First-principles data

hybrid DFT (HSE06) run on alpha-Al₂O₃, zinc–zirconium defect pair (Zn_Al–Zr_Al) (remark: Zn_Al–Zr_Al(-3) has rearranged away from the named sites; some electrons of Zn_Al–Zr_Al(-3) may be the host's own) finished: metastable E(−2/−3) - E_VBM = 7.78 eV, metastable E_CBM - E(−2/−3) = 0.33 eV
hybrid DFT (HSE06) run on α-quartz O₂Si, arsenic dopant on a silicon site finished: metastable E(+1/0) - E_VBM = 4.45 eV, metastable E_CBM - E(+1/0) = 3.34 eV, metastable E(0/−1) - E_VBM = 4.33 eV, metastable E_CBM - E(0/−1) = 3.45 eV
hybrid DFT (HSE06) run on m-HfO₂, sulfur–nitrogen defect pair (S_O–Nᵢ) (remark: S_O–N_i(+5) can rearrange into a lower defect; S_O–N_i(+5) may not be converged; S_O–N_i can rearrange into a lower defect; a level of S_O–N_i may be missing) finished: metastable E(+5/+4) - E_VBM = 1.19 eV, metastable E_CBM - E(+5/+4) = 4.49 eV